Calculated properties

PtGeS (Pca21)
functional: Boltzmann equation in PBEsol
PBEsol mean lattice thermal conductivity κ_L at 300 K: 26.6 W/(m K)